Calculated properties

Compound	Symmetry	Functional	g(E_F) [per eV per atom]
ScZrZn4	No. 71	DFT-r2SCAN	0.65
Sc3HfC2Se2	No. 156	DFT-r2SCAN	0.29
Ni2AuSn	No. 59	DFT-r2SCAN	0.51
YCu2Au4	No. 139	DFT-r2SCAN	0.46